First-principles data

With r2SCAN, we obtain for Au3 Ba2 Si1 (space group No. 25) (remark: metallic, and in good metals electrons carry most of the heat) an electronic thermal conductivity at room temperature from the Wiedemann–Franz law (PBEsol) of 12 W m⁻¹ K⁻¹, a K/G of 2.63, a longitudinal sound velocity of 3.01 km s⁻¹, a speed of sound (transverse waves) of 1.52 km s⁻¹, a vm of 1.70 km s⁻¹, a Debye temperature θD of 167 K and a κL,min of 0.37 W m⁻¹ K⁻¹.
With r2SCAN, we obtain for C1b MnNiSb (remark: metallic, and in good metals electrons carry most of the heat) an electronic thermal conductivity at room temperature from the Wiedemann–Franz law (PBEsol) of 80 W m⁻¹ K⁻¹, a K/G of 1.97, a longitudinal sound velocity of 4.93 km s⁻¹, a speed of sound (transverse waves) of 2.71 km s⁻¹, a vm of 3.02 km s⁻¹, a Debye temperature θD of 350 K and a κL,min of 0.87 W m⁻¹ K⁻¹. Experiment gives MnNiSb (F-43m) a Debye temperature of 312 K (bulk, from wave vector dependent scattering, inelastic neutron scattering).
With r2SCAN, we obtain for W (tungsten) (space group No. 223) (T = 300 K) (remark: metallic, and in good metals electrons carry most of the heat; the lattice part leaves out scattering by electrons, so may be too high) an electronic thermal conductivity from the Wiedemann–Franz law at room temperature of 58 W m⁻¹ K⁻¹, a lattice thermal conductivity κL of 69 W m⁻¹ K⁻¹, a κL (isotopically pure) of 79 W m⁻¹ K⁻¹, a phonon thermal conductivity κph in grains of size 100 nm of 31 W m⁻¹ K⁻¹, a lattice thermal diffusivity of 28 mm²/s, an isochoric volumetric heat capacity of 2.45 MJ/(m³ K) and a heat-capacity-weighted relative anharmonic linewidth (% of phonon frequency) of 0.10. Measurements on W (bcc, Im-3m) find a thermal conductivity of 173 W/(m K) (298 K).
Calculations on Fe3Al (triiron aluminide) (space group No. 71) with r2SCAN (remark: metallic, and in good metals electrons carry most of the heat) yield an electronic thermal conductivity at room temperature from the Wiedemann–Franz law (PBEsol) of 29 W m⁻¹ K⁻¹, a K/G of 2.39, a longitudinal sound velocity of 6.09 km s⁻¹, a speed of sound (transverse waves) of 3.16 km s⁻¹, a vm of 3.53 km s⁻¹, a Debye temperature θD of 457 K and a κL,min of 1.3 W m⁻¹ K⁻¹.
With r2SCAN, we obtain for Nd2 Zn17 (space group No. 166) (remark: metallic, and in good metals electrons carry most of the heat) an electronic thermal conductivity from the Wiedemann–Franz law at room temperature of 41 W m⁻¹ K⁻¹, a K/G of 1.46, a longitudinal sound velocity of 4.78 km s⁻¹, a speed of sound (transverse waves) of 2.86 km s⁻¹, a vm of 3.16 km s⁻¹, a Debye temperature θD of 375 K and a κL,min of 0.92 W m⁻¹ K⁻¹.
Calculations on HoRh2B2C (space group I4/mmm) with r2SCAN (remark: metallic, and in good metals electrons carry most of the heat) yield an electronic thermal conductivity from the Wiedemann–Franz law at room temperature of 38 W m⁻¹ K⁻¹, a K/G of 4.09, a longitudinal sound velocity of 5.59 km s⁻¹, a speed of sound (transverse waves) of 2.40 km s⁻¹, a vm of 2.71 km s⁻¹, a Debye temperature θD of 351 K and a κL,min of 1.1 W m⁻¹ K⁻¹.
Calculations on BiNiSe (space group P213) with r2SCAN (remark: metallic, and in good metals electrons carry most of the heat) yield an electronic thermal conductivity from the Wiedemann–Franz law at room temperature of 18 W m⁻¹ K⁻¹, a K/G of 1.95, a longitudinal sound velocity of 3.98 km s⁻¹, a speed of sound (transverse waves) of 2.19 km s⁻¹, a vm of 2.45 km s⁻¹, a Debye temperature θD of 268 K and a κL,min of 0.63 W m⁻¹ K⁻¹.
Calculations on Nb2CTeS (space group P3m1) with r2SCAN+rVV10 (remark: metallic, and in good metals electrons carry most of the heat) yield an electronic thermal conductivity at room temperature from the Wiedemann–Franz law (r2SCAN) of 5.2 W m⁻¹ K⁻¹, a K/G of 1.47, a longitudinal sound velocity of 4.57 km s⁻¹, a speed of sound (transverse waves) of 2.73 km s⁻¹, a vm of 3.02 km s⁻¹, a Debye temperature θD of 345 K and a κL,min of 0.82 W m⁻¹ K⁻¹.
Calculations on As2 Co1 Zr6 (space group No. 189) with r2SCAN (remark: metallic, and in good metals electrons carry most of the heat) yield an electronic thermal conductivity from the Wiedemann–Franz law at room temperature of 12 W m⁻¹ K⁻¹, a K/G of 1.84, a longitudinal sound velocity of 5.60 km s⁻¹, a speed of sound (transverse waves) of 3.14 km s⁻¹, a vm of 3.50 km s⁻¹, a Debye temperature θD of 388 K and a κL,min of 0.92 W m⁻¹ K⁻¹.
Calculations on Hf1 Mo1 Ti1 Zn1 (space group No. 99) with r2SCAN (remark: metallic, and in good metals electrons carry most of the heat) yield an electronic thermal conductivity from the Wiedemann–Franz law at room temperature of 22 W m⁻¹ K⁻¹, a K/G of 3.14, a longitudinal sound velocity of 4.49 km s⁻¹, a speed of sound (transverse waves) of 2.12 km s⁻¹, a vm of 2.39 km s⁻¹, a Debye temperature θD of 277 K and a κL,min of 0.74 W m⁻¹ K⁻¹.
Calculations on As2 Ba1 Co1 Ru1 (space group No. 119) with r2SCAN (remark: metallic, and in good metals electrons carry most of the heat) yield an electronic thermal conductivity from the Wiedemann–Franz law at room temperature of 20 W m⁻¹ K⁻¹, a K/G of 1.81, a longitudinal sound velocity of 4.55 km s⁻¹, a speed of sound (transverse waves) of 2.57 km s⁻¹, a vm of 2.85 km s⁻¹, a Debye temperature θD of 310 K and a κL,min of 0.72 W m⁻¹ K⁻¹.
With r2SCAN, we obtain for Ti4AlC2S (space group P-6m2) (remark: metallic, and in good metals electrons carry most of the heat) an electronic thermal conductivity from the Wiedemann–Franz law at room temperature of 42 W m⁻¹ K⁻¹, a K/G of 1.22, a longitudinal sound velocity of 8.87 km s⁻¹, a speed of sound (transverse waves) of 5.55 km s⁻¹, a vm of 6.12 km s⁻¹, a Debye temperature θD of 771 K and a κL,min of 2.0 W m⁻¹ K⁻¹.
Calculations on LaPtGe2 (space group Cmcm) with r2SCAN (remark: metallic, and in good metals electrons carry most of the heat) yield an electronic thermal conductivity from the Wiedemann–Franz law at room temperature of 25 W m⁻¹ K⁻¹, a K/G of 2.21, a longitudinal sound velocity of 4.26 km s⁻¹, a speed of sound (transverse waves) of 2.26 km s⁻¹, a vm of 2.53 km s⁻¹, a Debye temperature θD of 272 K and a κL,min of 0.64 W m⁻¹ K⁻¹.
With r2SCAN, we obtain for Rh3 Sb1 Zn2 (space group No. 164) (remark: metallic, and in good metals electrons carry most of the heat) an electronic thermal conductivity at room temperature from the Wiedemann–Franz law (PBEsol) of 38 W m⁻¹ K⁻¹, a K/G of 3.85, a longitudinal sound velocity of 4.85 km s⁻¹, a speed of sound (transverse waves) of 2.13 km s⁻¹, a vm of 2.41 km s⁻¹, a Debye temperature θD of 294 K and a κL,min of 0.85 W m⁻¹ K⁻¹.
With r2SCAN, we obtain for Al2C (space group P-3m1) (remark: metallic, and in good metals electrons carry most of the heat) an electronic thermal conductivity at room temperature from the Wiedemann–Franz law (PBEsol) of 58 W m⁻¹ K⁻¹, a K/G of 1.33, a longitudinal sound velocity of 9.52 km s⁻¹, a speed of sound (transverse waves) of 5.84 km s⁻¹, a vm of 6.45 km s⁻¹, a Debye temperature θD of 833 K and a κL,min of 2.2 W m⁻¹ K⁻¹.
Calculations on Heusler ScPd2Al with r2SCAN (remark: metallic, and in good metals electrons carry most of the heat) yield an electronic thermal conductivity from the Wiedemann–Franz law at room temperature of 37 W m⁻¹ K⁻¹, a K/G of 3.27, a longitudinal sound velocity of 5.20 km s⁻¹, a speed of sound (transverse waves) of 2.42 km s⁻¹, a vm of 2.73 km s⁻¹, a Debye temperature θD of 323 K and a κL,min of 0.88 W m⁻¹ K⁻¹.
With r2SCAN, we obtain for As1 C2 In1 V4 (space group No. 187) (remark: metallic, and in good metals electrons carry most of the heat) an electronic thermal conductivity from the Wiedemann–Franz law at room temperature of 16 W m⁻¹ K⁻¹, a K/G of 1.41, a longitudinal sound velocity of 6.71 km s⁻¹, a speed of sound (transverse waves) of 4.05 km s⁻¹, a vm of 4.48 km s⁻¹, a Debye temperature θD of 574 K and a κL,min of 1.5 W m⁻¹ K⁻¹.
Calculations on Ba1 Ca1 Ga1 Pd1 (space group No. 160) with r2SCAN+rVV10 (remark: metallic, and in good metals electrons carry most of the heat) yield an electronic thermal conductivity at room temperature from the Wiedemann–Franz law (r2SCAN) of 10 W m⁻¹ K⁻¹, a K/G of 4.57, a longitudinal sound velocity of 2.58 km s⁻¹, a speed of sound (transverse waves) of 1.06 km s⁻¹, a vm of 1.20 km s⁻¹, a Debye temperature θD of 112 K and a κL,min of 0.26 W m⁻¹ K⁻¹.
Calculations on HfGe2 (space group Cmcm) (at 300 K) with r2SCAN (remark: metallic, and in good metals electrons carry most of the heat; the lattice part leaves out scattering by electrons, so may be too high) yield an electronic thermal conductivity from the Wiedemann–Franz law at room temperature of 28 W m⁻¹ K⁻¹, a lattice thermal conductivity (κl) along [100] of 15 W m⁻¹ K⁻¹, a lattice thermal conductivity along the b axis of 5.2 W m⁻¹ K⁻¹ and a lattice thermal conductivity along the c axis of 17 W m⁻¹ K⁻¹.
With r2SCAN, we obtain for Co2 Fe1 Mn1 (space group No. 123) (remark: metallic, and in good metals electrons carry most of the heat) an electronic thermal conductivity at room temperature from the Wiedemann–Franz law (PBEsol) of 99 W m⁻¹ K⁻¹, a K/G of 1.64, a longitudinal sound velocity of 6.70 km s⁻¹, a speed of sound (transverse waves) of 3.88 km s⁻¹, a vm of 4.31 km s⁻¹, a Debye temperature θD of 569 K and a κL,min of 1.6 W m⁻¹ K⁻¹.
With r2SCAN, we obtain for MgRhCu2 (space group P4/mmm) (remark: metallic, and in good metals electrons carry most of the heat) an electronic thermal conductivity from the Wiedemann–Franz law at room temperature of 88 W m⁻¹ K⁻¹, a K/G of 2.69, a longitudinal sound velocity of 5.13 km s⁻¹, a speed of sound (transverse waves) of 2.56 km s⁻¹, a vm of 2.87 km s⁻¹, a Debye temperature θD of 361 K and a κL,min of 1.0 W m⁻¹ K⁻¹.
With r2SCAN, we obtain for Ag2 Ba1 Pd3 (space group No. 191) (remark: metallic, and in good metals electrons carry most of the heat) an electronic thermal conductivity from the Wiedemann–Franz law at room temperature of 50 W m⁻¹ K⁻¹, a K/G of 2.37, a longitudinal sound velocity of 3.99 km s⁻¹, a speed of sound (transverse waves) of 2.07 km s⁻¹, a vm of 2.32 km s⁻¹, a Debye temperature θD of 252 K and a κL,min of 0.60 W m⁻¹ K⁻¹.
Calculations on damiaoite (PtIn2) (T = 300 K) with r2SCAN (remark: metallic, and in good metals electrons carry most of the heat; the lattice part leaves out scattering by electrons, so may be too high) yield an electronic thermal conductivity from the Wiedemann–Franz law at room temperature of 130 W m⁻¹ K⁻¹, a lattice thermal conductivity κL of 5.4 W m⁻¹ K⁻¹, a κL (isotopically pure) of 5.4 W m⁻¹ K⁻¹, a phonon thermal conductivity κph in grains of size 100 nm of 3.5 W m⁻¹ K⁻¹, a lattice thermal diffusivity of 2.9 mm²/s, an isochoric volumetric heat capacity of 1.84 MJ/(m³ K) and a heat-capacity-weighted relative anharmonic linewidth (% of phonon frequency) of 1.7.
With r2SCAN, we obtain for C2 Nb1 V1 (space group No. 166) (remark: metallic, and in good metals electrons carry most of the heat) an electronic thermal conductivity at room temperature from the Wiedemann–Franz law (PBEsol) of 23 W m⁻¹ K⁻¹, a K/G of 1.32, a longitudinal sound velocity of 9.09 km s⁻¹, a speed of sound (transverse waves) of 5.58 km s⁻¹, a vm of 6.15 km s⁻¹, a Debye temperature θD of 847 K and a κL,min of 2.4 W m⁻¹ K⁻¹.